formula	symmetry	method	net magnetic moment μ [μ_B/atom]
CoNi2Cu	Fm-3m	r²SCAN	0.78
Mn3S5Zr	No. 47	r2SCAN+rVV10	0.00